Q: What does DFT (r2SCAN) give for Cs2 O12 Ru1 Te3 (space group R-3m)?
A: The ab-plane effective electron mass is 3.1 m₀ and the electron effective mass m_e* along the c direction is 23 m₀.

Task: estimate the DFT (r2SCAN) result for Gd2 O9 W2 (space group P-1).
Answer: effective mass m_n* for electrons 24° away from [1−10] 2.7 m₀, m_e* at 16° from c 5.5 m₀ and effective mass m_n* for electrons 15° away from [110] 21 m₀

Task: estimate the r2SCAN+U result for Mn1 O6 Pt1 Sn1 (space group P42nm).
Answer: ab-plane effective electron mass 1.4 m₀ and electron effective mass m_e* along the c direction 1.1 m₀

Q: What does r2SCAN+rVV10 give for K3Ba2UTe6 (space group C2/m)?
A: The m_e* at 3° from a is 2.8 m₀, the electron effective mass along b is 6.0 m₀ and the conduction-band effective mass at 3° from the normal to the (001) plane is 14 m₀.

Task: estimate the r2SCAN+rVV10 result for Cl6 Pb1 Sc1 Tl1 (space group P-31c).
Answer: ab-plane effective electron mass 16 m₀ and electron effective mass m_e* along the c direction 4.7 m₀

Q: What does r2SCAN+U give for Al2 Mn1 O24 P6 Sb2 (space group P21/c)?
A: The electron effective mass along b is 0.55 m₀, the conduction-band effective mass at 5° from the normal to the (001) plane is 0.63 m₀ and the m_e* at 5° from a is 1.8 m₀.

Task: estimate the DFT (r2SCAN) result for Ag1 O8 Rb3 Se2 (space group P-3m1).
Answer: ab-plane effective electron mass 0.45 m₀ and electron effective mass m_e* along the c direction 0.65 m₀

Q: What does r2SCAN+rVV10 give for Ag2IF·H2O (space group P21)?
A: The electron effective mass along b is 0.22 m₀, the m_e* at 10° from a is 0.23 m₀ and the conduction-band effective mass at 10° from the normal to the (001) plane is 0.47 m₀.

Q: What does r2SCAN+rVV10 give for Nb3OBr7 (space group P3m1)?
A: The ab-plane effective electron mass is 9.9 m₀ and the electron effective mass m_e* along the c direction is 2.9 m₀.

Q: What does r2SCAN+rVV10 give for UB2O6 (space group C2/c)?
A: The electron effective mass along b is 11 m₀.

Task: estimate the DFT (r2SCAN) result for Bi6 F8 O5 (space group P1).
Answer: electron eff. mass (3° off the (100) normal) 0.45 m₀, m_e* at 4° from c 0.63 m₀ and m_e* at 3° from b 1.8 m₀

Q: What does r2SCAN+rVV10 give for Rb3 S3 Tl1 (space group C2/m)?
A: The conduction-band effective mass at 22° from the normal to the (001) plane is 0.32 m₀, the electron effective mass along b is 0.38 m₀ and the effective mass m_n* for electrons 14° away from [10−1] is 0.62 m₀.

Task: estimate the DFT (r2SCAN) result for Bi1 Hg1 O1 S1 (space group C2).
Answer: effective mass m_n* for electrons 9° away from [10−1] 0.17 m₀, electron effective mass along b 0.68 m₀ and effective mass m_n* for electrons 31° away from [101] 2.3 m₀

Q: What does DFT (r2SCAN) give for Cl1 Nd3 O8 Si2 (space group C2/c)?
A: The electron effective mass along b is 0.56 m₀, the electron eff. mass (8° off the (100) normal) is 1.5 m₀ and the m_e* at 8° from c is 2.9 m₀.

Task: estimate the r2SCAN+rVV10 result for C8H12N6O6 (space group P21/c).
Answer: m_e*[100] 1.8 m₀ and out-of-plane (⊥ ab) electron effective mass m* 27 m₀

Q: What does r2SCAN+U give for CsCo(SO4)2 (space group P-1)?
A: The effective mass m_n* for electrons 3° away from [110] is 32 m₀.

Task: estimate the r2SCAN+rVV10 result for Rb3Dy3US8 (space group R-3m).
Answer: ab-plane effective electron mass 3.2 m₀

Q: What does r2SCAN+rVV10 give for Cl6 Li1 Mg2 Rb1 (space group C2/c)?
A: The m_e* at 2° from c is 0.45 m₀ and the electron mass transverse to that direction is 0.52 m₀.

Task: estimate the r2SCAN+rVV10 result for Cr1 Se4 Tl2 Zn2 (space group C2/m).
Answer: conduction-band effective mass at 22° from the normal to the (001) plane 0.36 m₀, electron effective mass along b 0.41 m₀ and conduction-band effective mass along the [10−1] axis 1.3 m₀

Task: estimate the r2SCAN+U result for Br6 Hg1 Tl1 U1 (space group P-31c).
Answer: ab-plane effective electron mass 26 m₀ and electron effective mass m_e* along the c direction 40 m₀

Task: estimate the DFT (r2SCAN) result for baddeleyite-type tantalum oxynitride.
Answer: conduction-band effective mass at 5° from the normal to the (001) plane 0.78 m₀, electron effective mass along b 1.1 m₀ and m_e* at 5° from a 1.1 m₀

Task: estimate the DFT (r2SCAN) result for F4 Hg1 Rb2 (space group I4/mmm).
Answer: ab-plane effective electron mass 0.60 m₀ and electron effective mass m_e* along the c direction 0.76 m₀

Q: What does DFT (r2SCAN) give for Li2CdSiO4 (space group Pmn21)?
A: The m_e*[100] is 0.37 m₀, the electron effective mass m_e* along the c direction is 0.46 m₀ and the electron effective mass along b is 0.50 m₀.

Task: estimate the r2SCAN+U result for Cr1 Li1 O14 P4 V1 (space group P1).
Answer: m_e*[100] 1.8 m₀